Calculated properties

r2SCAN+rVV10 run on Au₂ZrOSe₄ (P1) finished: ΔHf = -1.00 eV atom⁻¹
HSE06+SOC run on Zr2InC MAX phase (P63/mmc) finished: intrinsic a-axis thermopower at 300 K = 0 uV/K, intrinsic a-axis thermopower at 600 K = 3 uV/K, intrinsic Scc(600 K) = -13 uV/K, intrinsic Scc(900 K) = -12 uV/K
r²SCAN run on La₃AgSn₃ (C2/m) finished: incompressibility = 60 GPa
r²SCAN run on A15 V₃Sn, (001) plane strained biaxially by +1%, remaining dimensions unchanged finished: lowest Γ-point phonon frequency excluding acoustic modes (imaginary reported as negative) = 89.19 1/cm
HSE run on La₂YNi (P4mm), (110) surface plane, film 4.9 angstroms in thickness (remark: doubtful) finished: density of states N(E) averaged over approximately EF ± 0.2 eV = 0.832 states/eV per atom
r2SCAN+rVV10 run on Rb2TiBr2Cl4 (I4/mmm) finished: cell volume per atom = 28.2 Å³/atom
r2SCAN with HSE06 band edges run on BaGe₂O₅ (Cmce), K-for-Ba substitution (remark: further charges may be stable) finished: (0/−) CTL above the VBM = 1.13 eV, (0/−) CTL below the CBM = 2.78 eV
HSE run on WZn₂Ag (P4/mmm) finished: density of states N(E) averaged over approximately EF ± 0.2 eV = 0.245 states/eV per atom, C11 = 338.1 GPa, C12 = 32.83 GPa, C13 = 92.11 GPa, C33 = 176.3 GPa, C44 = 67.73 GPa
r2SCAN+SOC run on VCu5Zn4 (P4/mmm) finished: orbital moment of V for a-axis magnetisation = -0.017 μB
r2SCAN shifted to the HSE06 gap run on RbVO₂(HPO₄) (Pbca) finished: photon energy hν at the 1 per micron onset of direct absorption = 3.93 eV, calculated excess of the optical onset over the energy gap = 0.08 eV, photon energy hν at the 10 per micron onset of direct absorption = 4.22 eV, absorption coefficient at 589 nm from direct transitions = 0.00 per μm, ideal PCE at 0.5 μm absorber thickness (direct transitions only) = 0.1 %
r²SCAN run on MoNi₄Pd (F4̄3m) finished: shear elastic modulus = 118 GPa, Young's modulus = 303 GPa, Poisson ratio = 0.29, density ρ = 10.2 g/cm^3, incompressibility K = 241 GPa, universal anisotropy index (5G_V/GR + KV/KR − 6) = 0.07
DD-r2SCANH run on V₂O₅ (Cm) finished: calculated band gap = 2.02 eV [measured: V2O5 (Pmmn): band gap = 2.2 eV (indirect)]
WC run on ordered In₀.₇₅Ga₀.₂₅As₀.₇₅P₀.₂₅ (P4/mmm) (remark: doubtful: it includes the strain energy of another functional's geometry) finished: ΔHf = -0.04 eV atom⁻¹
r²SCAN run on MgHf₂N₃ (C2/m) finished: cell volume per atom = 11.2 Å³/atom
r²SCAN run on Ca5MgAg4 (P4/mmm) finished: calculated band gap = 0.00 eV
r²SCAN run on Cs₂Zn(N₃)₄ (Pca2₁), (100) surface plane, top layer Cs, then 3 N, from the bulk band edges finished: surface IP = 4.64 eV